Calculated properties

the orthorhombic STe2Zn3 (100) surface (Imm2, No. 44) (12.4 Å film) was studied in WC (remark: doubtful: it includes the strain energy of another functional's geometry), where its surface energy equals 0.39 J/m².
Within DFT-r2SCAN, the (100) surface of ZrSiO4 (I41/amd) is found to have a surface energy of 1.08 J/m².
Within DFT-r2SCAN, the tetragonal CuNdSb2 (113) surface (P4/nmm, No. 129) is found to have a surface energy of 0.83 J/m².
Within DFT-r2SCAN, the rhombohedral PrTh (01-15) surface (R-3m, No. 166) is found to have a surface energy of 0.94 J/m².
Within GAM, the (10-10) surface of Sc3RuPt2 (P-3m1) (15.8 Å film) (remark: doubtful: it includes the strain energy of another functional's geometry) is found to have a surface energy of 1.66 J/m².
Within r2SCAN+rVV10, the trigonal Mo2S3Te (0001) surface (P3m1, No. 156) is found to have a surface energy of 0.21 J/m².
Within SCAN+rVV10, the cubic Ra2Sn (111) surface (Fm-3m, No. 225) (4.9 Å film) is found to have a surface energy of 0.34 J/m².
The (101) surface of ErZnAsO (P4/nmm) (ending in Er over ZnO) was studied in DFT-r2SCAN, where its surface energy equals 0.96 J/m².
Within DFT-r2SCAN, the hexagonal GdInZn (10-10) surface (P63/mmc, No. 194) (ZnIn-terminated, with 2 Gd beneath) is found to have a surface energy of 1.35 J/m².
the tetragonal MgPd2Pt5 (100) surface (I4/mmm, No. 139) (5.8 Å film) was studied in DFT-PBEsol, where its surface energy equals 2.17 J/m².
Within DFT-r2SCAN, the (331) surface of Heusler Co2TiSn (Fm-3m) is found to have a surface energy of 2.25 J/m².
Within GAM, the (10-10) surface of MgYPd (P-62m) (6.4 Å film) (remark: doubtful: it includes the strain energy of another functional's geometry) is found to have a surface energy of 1.35 J/m².
Within DFT-r2SCAN, the fluorite-type Ga2Pt (111) surface is found to have a surface energy of 0.97 J/m².
Within DFT-r2SCAN, the luzonite AlAs4Ga3 (100) surface is found to have a surface energy of 0.96 J/m².
Within DFT-r2SCAN, the hexagonal CdKP (0001) surface (P63/mmc, No. 194) (remark: may be polar) is found to have a surface energy of 0.75 J/m².
the monoclinic NSc4 (001) surface (C2/c, No. 15) was studied in DFT-r2SCAN, where its surface energy equals 1.23 J/m².
the orthorhombic CdHg2STe2 (010) surface (Cmc21, No. 36) was studied in r2SCAN+rVV10, where its surface energy equals 0.30 J/m².
Within DFT-r2SCAN, the monoclinic O2Ti5 (510) surface (C2/c, No. 15) is found to have a surface energy of 1.98 J/m².
the monoclinic B2Ba2MgS6 (100) surface (C2/m, No. 12) (S-terminated, with Ba beneath) was studied in DFT-r2SCAN, where its surface energy equals 0.47 J/m².
The (100) surface of BaNiGa3 (I4mm) (8.8 Å film) was studied in SevenNet-l3i5 (machine-learned potential), where its surface energy equals 0.51 J/m².
the orthorhombic CTiZr (011) surface (Pmmn, No. 59) was studied in DFT-r2SCAN, where its surface energy equals 2.08 J/m².
Within r2SCAN+rVV10, the (110) surface of AlSb (P-421m) is found to have a surface energy of 0.65 J/m².
Within DFT-r2SCAN, the (10-11) surface of AlB2-type NbB2 (P6/mmm) is found to have a surface energy of 1.80 J/m².
the tetragonal Ni3Ti7 (110) surface (P4/mmm, No. 123) (no spin) was studied in DFT-r2SCAN, where its surface energy equals 2.03 J/m².
the tetragonal Ag2Au3 (121) surface (P4/m, No. 83) was studied in DFT-PBEsol, where its surface energy equals 1.02 J/m².
The (112) surface of AgPtF6 (P-1) (ending in F over F and 4 F) was studied in DFT-r2SCAN, where its surface energy equals 0.27 J/m².
the cubic CmPd3 (111) surface (Pm-3m, No. 221) (7.1 Å film) was studied in DFT-HSE06 (remark: not the ground state; doubtful: it includes the strain energy of another functional's geometry), where its surface energy equals 1.28 J/m².
Within r2SCAN+rVV10, the hexagonal Au2Bi2In (0001) surface (P63/mmc, No. 194) is found to have a surface energy of 0.59 J/m².
Experiment gives CdO (Fm-3m) a mean surface energy of 0.5 J/m² (rough surface enthalpy from heat of dissolution of powder, heat of solution calorimetry). Within DFT-r2SCAN, the wurtzite CdO (21-30) surface (P63mc, No. 186) is found to have a surface energy of 0.95 J/m².
the tetragonal Heusler MnRh2Sb (100) surface (4.1 Å film) was studied in DFT-PBEsol, where its surface energy equals 1.71 J/m².
Within DFT-r2SCAN, the tetragonal Cu2Ge2Y (112) surface (I4/mmm, No. 139) is found to have a surface energy of 1.28 J/m².
Within DFT-r2SCAN, the orthorhombic CoPPt (120) surface (Pmn21, No. 31) (no spin) is found to have a surface energy of 1.58 J/m².